monoclinic C2N2O6Se2 (C2/c, monoclinic) by HSE06+D3 => computed smallest direct gap 5.113 eV
monoclinic AgGa2Zr2 (C2/m, monoclinic) by r2SCAN => mean interband ε2 from 800 to 2500 nm 37
Fe2IrI8 (Cm) by r2SCAN+U+rVV10 => mean Bader charge (Fe) 1.05 e, mean Bader charge (Ir) 0.19 e, mean Bader charge (I) -0.29 e
amorphous Hf66Si21Al13 oxide by r2SCAN (remark: a learned potential made the glass) => static dielectric constant 13.097
magnesium aluminate spinel, beryllium incorporated on the aluminum sublattice, Δμ at the growth limit of lowest defect ΔH_f by r2SCAN with HSE06 band edges => formation energy with Fermi level at valence band top (charge +3) 1.65 eV, formation energy with Fermi level at valence band top (charge +2) 1.79 eV, formation energy with Fermi level at valence band top (charge 0) 2.63 eV, formation energy with Fermi level at valence band top (charge -1) 4.96 eV
trigonal Cd4SSeTe2 (P3m1, trigonal) by Stillinger-Weber (force field) (remark: without LO-TO splitting) => highest zone-center phonon frequency 343 cm-1
non-crystalline Fe55B35Ta10 by r2SCAN (remark: a learned potential made the glass) => density 8.633 g/cm³, formation energy -0.059 eV/atom
CaSc4Sb5 (Immm) by r2SCAN+rVV10 => elastic constant (C11) 103 GPa, elastic constant (C12) 22.7 GPa, elastic constant (C13) 67.6 GPa, elastic constant (C22) 148 GPa, elastic constant (C23) 21.2 GPa, elastic constant (C33) 106 GPa
triclinic H4InS4Tl3 (P1, triclinic) by SOGGA => mean electron effective mass 0.28 m_e
monoclinic HInK2O11Si4 (P21/m, monoclinic) by r2SCAN => electrons per atom (filled shells, K 3p) 6.0, band centre from the valence band top (filled shells, K 3p) -10.90 eV, electrons per atom (filled shells, In 5s) 0.5, band centre from the valence band top (filled shells, In 5s) -4.93 eV, electrons per atom (filled shells, In 5p) 0.7, band centre from the valence band top (filled shells, In 5p) -3.12 eV
rock-salt CaSe (Fm-3m), holes by r2SCAN + spin-orbit coupling => Seebeck coefficient at 300 K (doping 1e+18 per cm³) 485 μV/K, Seebeck coefficient at 300 K (doping 1e+19 per cm³) 289 μV/K, Seebeck coefficient at 300 K (doping 1e+20 per cm³) 118 μV/K, Seebeck coefficient at 300 K (doping 1e+21 per cm³) 33 μV/K
orthorhombic Ga3O5Rb (P212121, orthorhombic), interstitial hydrogen atom by derived from HSE06, and from the study of a defect (r2SCAN, against HSE06's band edges) => formation energy of H⁺ at hydrogen's donor level 1.52 eV
monoclinic Cl5La4Ru (C2/m, monoclinic) by r2SCAN+rVV10 => states at the Fermi level 0.21 per eV per atom
triclinic C16H17ClN2O3 (P-1, triclinic) by r2SCAN+rVV10 shifted to the HSE06 gap => refractive index at long wavelengths 1.80, electronic permittivity 3.24, refractive index at 589 nm 1.86, birefringence at long wavelengths 0.396, birefringence at 589 nm 0.454, Abbe number 16
trigonal GeSi3Sn2 (P3m1, trigonal), -2% (0001) biaxial strain by LAK => density of states within about 0.4 eV of the Fermi level 0.141 states/eV per atom
orthorhombic tin(II) oxide carbodiimide (Pccn, orthorhombic), nitrogen-on-oxygen antisite, in equilibrium with the host's decomposition products by r2SCAN with HSE06 band edges (remark: further charges may be stable) => formation energy with Fermi level in mid gap 0.46 eV